LuRu5 (space group P6/mmm); DFT (PBEsol); net moment per formula unit: 0.00 μB
Zr3Co3Ge2Si (space group No. 174); DFT (PBEsol) (remark: another spin order may be lower); magnetic moment per formula unit: 0.58 μB
EuMgBi2 (space group I4/mmm); rev-vdW-DF2+U (remark: another spin order may be lower); total magnetic moment: 6.99 μB per formula unit
Li2AcNpF8 (space group I-4); r2SCAN meta-GGA; total spin moment: 0.00 μB/formula unit
CsBa3Ga5Se10Cl2 (space group P1); r2SCAN+rVV10; net moment per formula unit: 0.00 μB
cubic Hf3N4 (space group I-43d); DFT (PBEsol); total magnetic moment: 0.00 μB per formula unit
PbCdF4 (space group P4/mmm); r2SCAN meta-GGA; net moment: 0.00 μB per formula unit
Ti2SbTe2 (space group P63/mmc); r2SCAN+rVV10; total magnetic moment: 0.00 μB/formula unit
Ag2CdFe2S5 (space group No. 9); r2SCAN meta-GGA; net moment per formula unit: 0.00 μB
CaSiF6 (space group No. 225); r2SCAN meta-GGA; net magnetic moment: 0.00 μB/formula unit
delafossite AgScO2 (space group R-3m); HSE06 hybrid DFT; net magnetic moment: 0.00 μB/formula unit
B1 ZrN; vdW-DF-cx; net moment: 0.00 μB/formula unit
cotunnite-type ThS2; r2SCAN+rVV10; magnetic moment: 0.00 μB/formula unit
YB2C2 (space group No. 127); r2SCAN+rVV10; total magnetic moment: 0.00 μB per formula unit
CuC2S2 (space group No. 191); r2SCAN+rVV10; magnetic moment: 0.00 μB per formula unit
MnCo3 (space group R-3m); r2SCAN meta-GGA (remark: doubtful: the result may owe much to the strain of another method's geometry); total spin moment: 8.24 μB per formula unit
MoCoB4 (space group No. 51); r2SCAN meta-GGA; magnetic moment per formula unit: 0.00 μB
ScCuSb (space group No. 160); r2SCAN meta-GGA; net magnetic moment per formula unit: 0.00 μB
LiLa2FeO6 (space group No. 148); r2SCAN+rVV10 (remark: not the ground state); total spin moment: 3.0 μB/formula unit
BaPd3O4 (space group Pm-3n); r2SCAN meta-GGA; magnetic moment per formula unit: 0.00 μB
Ba4CrTiS8 (space group Pmc21); r2SCAN meta-GGA (remark: the magnetic order is undecided); net magnetic moment: 2.00 μB per formula unit
LiMnI3 (space group No. 161); r2SCAN+U+rVV10; total spin moment: 0.00 μB per formula unit
MnAu4 (space group No. 12); WC (remark: not the ground state); magnetic moment per formula unit: 0.00 μB
BaHgTe2 (space group No. 29); r2SCAN+rVV10; net moment: 0.00 μB per formula unit